formula & space group & method & remark & result \\
\hline
La$_{2}$Pd$_{3}$PtIn$_{2}$ & P3m1 & DFT-r2SCAN & - & E above hull 18 meV/atom; energy of cohesion 4.73 eV atom⁻¹; density of states at the Fermi level 0.46 per eV per atom; γ$_{bare}$ 8.72 mJ/(mol K²); crystal density 9.60 g cm⁻³; formation energy E$_{f}$ calculated with spin–orbit coupling (SOC) -0.895 eV atom⁻¹ \\
Rb2ScPaS4 & P2/m, #10 & r2SCAN+rVV10 & - & E above hull 43 meV/atom; energy of cohesion 4.98 eV atom⁻¹; density of states at the Fermi level 0.44 per eV per atom; γ$_{bare}$ 8.32 mJ/(mol K²); crystal density 4.65 g cm⁻³; formation energy E$_{f}$ calculated with spin–orbit coupling (SOC) -1.851 eV atom⁻¹ \\
AgCuMnCl$_{6}$ & C2/c & r2SCAN+U & - & E above hull 29 meV/atom; density of states at the Fermi level 0.11 per eV per atom; γ$_{bare}$ 2.25 mJ/(mol K²); crystal density 3.64 g cm⁻³ \\
SrPd$_{4}$Pt$_{2}$ & I4/mmm & DFT-r2SCAN & - & E above hull 71 meV/atom; energy of cohesion 4.58 eV atom⁻¹; density of states at the Fermi level 1.04 per eV per atom; γ$_{bare}$ 17.15 mJ/(mol K²); crystal density 12.29 g cm⁻³; formation energy E$_{f}$ calculated with spin–orbit coupling (SOC) -0.361 eV atom⁻¹ \\
ScHfAs$_{2}$ & R$\bar{3}$m & DFT-r2SCAN & - & E above hull 11 meV/atom; energy of cohesion 5.41 eV atom⁻¹; density of states at the Fermi level 0.39 per eV per atom; γ$_{bare}$ 3.68 mJ/(mol K²); crystal density 7.75 g cm⁻³; formation energy E$_{f}$ calculated with spin–orbit coupling (SOC) -1.372 eV atom⁻¹ \\
Y12MgFe6 & Im-3 & DFT-r2SCAN & - & E above hull 94 meV/atom; energy of cohesion 4.09 eV atom⁻¹; density of states at the Fermi level 0.94 per eV per atom; γ$_{bare}$ 42.2 mJ/(mol K²); crystal density 4.90 g cm⁻³ \\
Hf6AlN & R-3 & DFT-r2SCAN & - & E above hull 102 meV/atom; energy of cohesion 6.38 eV atom⁻¹; density of states at the Fermi level 0.76 per eV per atom; γ$_{bare}$ 14.40 mJ/(mol K²); crystal density 12.09 g cm⁻³; formation energy E$_{f}$ calculated with spin–orbit coupling (SOC) -0.562 eV atom⁻¹ \\
La$_{5}$Ni$_{5}$Cu$_{2}$ & C2/m & DFT-r2SCAN & - & E above hull 44 meV/atom; energy of cohesion 4.43 eV atom⁻¹; density of states at the Fermi level 0.70 per eV per atom; γ$_{bare}$ 19.9 mJ/(mol K²); crystal density 7.32 g cm⁻³ \\
Fe$_{3}$NiPt$_{6}$ & P2$_{1}$/m & DFT-r2SCAN & - & E above hull 62 meV/atom; energy of cohesion 5.52 eV atom⁻¹; density of states at the Fermi level 0.56 per eV per atom; γ$_{bare}$ 13.2 mJ/(mol K²); crystal density 16.45 g cm⁻³; formation energy E$_{f}$ calculated with spin–orbit coupling (SOC) -0.232 eV atom⁻¹ \\
Fr2NaEuI6 & Fm-3m & r2SCAN+rVV10 & - & E above hull 17 meV/atom; density of states at the Fermi level 0.61 per eV per atom; γ$_{bare}$ 14.3 mJ/(mol K²); crystal density 5.01 g cm⁻³; formation energy E$_{f}$ calculated with spin–orbit coupling (SOC) -1.558 eV atom⁻¹ \\
BaPtBi$_{3}$ & Pmn2$_{1}$ & r2SCAN+rVV10 & - & E above hull 76 meV/atom; energy of cohesion 3.75 eV atom⁻¹; density of states at the Fermi level 0.45 per eV per atom; γ$_{bare}$ 5.25 mJ/(mol K²); crystal density 10.34 g cm⁻³; formation energy E$_{f}$ calculated with spin–orbit coupling (SOC) -0.517 eV atom⁻¹ \\
Mg$_{2}$IrPt & Fm$\bar{3}$m & DFT-r2SCAN & - & E above hull 33 meV/atom; energy of cohesion 4.68 eV atom⁻¹; density of states at the Fermi level 0.30 per eV per atom; γ$_{bare}$ 2.84 mJ/(mol K²); crystal density 12.11 g cm⁻³; formation energy E$_{f}$ calculated with spin–orbit coupling (SOC) -0.591 eV atom⁻¹ \\
ErIrSn & P$\bar{6}$2m & DFT-r2SCAN & 4f levels left out & E above hull 0.0 meV/atom; density of states at the Fermi level 0.60 per eV per atom; γ$_{bare}$ 4.26 mJ/(mol K²); crystal density 12.86 g cm⁻³; formation energy E$_{f}$ calculated with spin–orbit coupling (SOC) -0.945 eV atom⁻¹ \\
MoCr$_{10}$C$_{3}$ & Fm$\bar{3}$m & DFT-r2SCAN & - & E above hull 125 meV/atom; energy of cohesion 4.42 eV atom⁻¹; density of states at the Fermi level 0.53 per eV per atom; γ$_{bare}$ 17.4 mJ/(mol K²); crystal density 6.92 g cm⁻³ \\
WAlB MAB phase & - & DFT-r2SCAN & - & E above hull 0.0 meV/atom; energy of cohesion 6.24 eV atom⁻¹; density of states at the Fermi level 0.19 per eV per atom; γ$_{bare}$ 1.35 mJ/(mol K²); crystal density 10.64 g cm⁻³; formation energy E$_{f}$ calculated with spin–orbit coupling (SOC) -0.302 eV atom⁻¹ \\
ordered AuGa$_{0.5}$Al$_{0.5}$ & P2$_{1}$/c & DFT-r2SCAN & - & E above hull 60 meV/atom; energy of cohesion 3.57 eV atom⁻¹; density of states at the Fermi level 0.32 per eV per atom; γ$_{bare}$ 1.48 mJ/(mol K²); crystal density 10.86 g cm⁻³; formation energy E$_{f}$ calculated with spin–orbit coupling (SOC) -0.276 eV atom⁻¹ \\